Computed values

compound & symmetry & functional & r2SCAN gap with the coupling [eV] & expt. \\
\hline
SrCuSbOSe2 & P21/m & r2SCAN + spin-orbit coupling & 1.20 & - \\
K3Al(PO4)2 & C2/m & r2SCAN + spin-orbit coupling & 5.99 & - \\
GaBrCl & C2/m & r2SCAN + spin-orbit coupling & 3.29 & - \\
BaAs2S4 & Cc & r2SCAN + spin-orbit coupling & 2.21 & - \\
luzonite-type Ga3AlAs4 & - & r2SCAN + spin-orbit coupling & 1.20 & Ga0.75Al0.25As (alloy, F-43m): band gap 1.81 eV (film, 300 K, direct, reflectivity) \\
BaZrMoN4 & P2_1/m & r2SCAN + spin-orbit coupling & 1.99 & - \\
CsBa(CO3)F & P-6m2 & r2SCAN + spin-orbit coupling & 4.76 & - \\
C26H16F8P2 & P-1 & r2SCAN + spin-orbit coupling & 3.25 & - \\
KPb2F5 & Cmcm & r2SCAN + spin-orbit coupling & 3.80 & - \\
Bi5CuS8 & C2 & r2SCAN + spin-orbit coupling & 0.00 & - \\
ScInMo2O8 & P-3m1 & r2SCAN + spin-orbit coupling & 2.95 & - \\
AlPSe4 & P222 & r2SCAN + spin-orbit coupling & 1.87 & - \\